Calculations on the (10-14) ordered Hf0.5Zr0.5C surface (#166) with r2SCAN meta-GGA yield a work function Φ of 4.13 eV.

Calculations on Y2AgAuO4 (P-6m2) with r2SCAN meta-GGA yield a dν/dP of the highest-wavenumber mode of 6.5 cm-1/GPa, a mode Grüneisen parameter γ(ω_max) of 1.13, a lowest mode Grüneisen constant from 50 cm-1 upwards of -0.5 and a bulk modulus of 117 GPa.

With r2SCAN meta-GGA, we obtain for chalcopyrite MgSiP2 an elastic stiffness C11 of 129 GPa, an elastic stiffness C12 of 54.2 GPa, an elastic stiffness C13 of 66.3 GPa, an elastic stiffness C33 of 89.0 GPa, an elastic stiffness C44 of 56.4 GPa and an elastic stiffness C66 of 43.0 GPa.

Calculations on Sc3AlO6 (#36) (at a temperature of 600 K) with r2SCAN meta-GGA yield an a-axis lattice thermal conductivity of a single 100 nm grain of 2.7 W/(m K), an intragrain lattice thermal conductivity along b for a grain size of 100 nm of 2.1 W/(m K) and a c-axis lattice thermal conductivity of a single 100 nm grain of 3.2 W/(m K).

With r2SCAN meta-GGA, we obtain for β-Ge3N4 (at a temperature of 600 K) a phonon thermal conductivity along the a axis of 18 W/(m K), a κph ∥ b of 18 W/(m K) and a c-axis phonon thermal conductivity kph of 48 W/(m K).

Calculations on Sc2ZnSiO6 (#146) with GGA-PBEsol yield a min. optical phonon freq. at Γ (imag. as negative) of 72.21 cm^-1, a relative permittivity εr (electronic contribution, averaged over directions) of 4.339, a n_avg (long-wavelength limit, mean over directions) of 2.083 and a signed birefringence (nε − nω) of -0.062.

With r2SCAN meta-GGA, we obtain for ZnAl2SeS3 (#1) a phonon contribution to the Helmholtz free energy (T = 50 K) of 46 meV/atom, a phonon contribution to the Helmholtz free energy (T = 100 K) of 43 meV/atom, a phonon contribution to the Helmholtz free energy (T = 200 K) of 30 meV/atom, a phonon contribution to the Helmholtz free energy (T = 298 K) of 7 meV/atom, a phonon contribution to the Helmholtz free energy (T = 600 K) of -104 meV/atom and a phonon contribution to the Helmholtz free energy (T = 1000 K) of -309 meV/atom.

Calculations on Rb4CaPu3O12 (#229) with HSE06 hybrid DFT yield a calculated bandgap energy of 2.02 eV.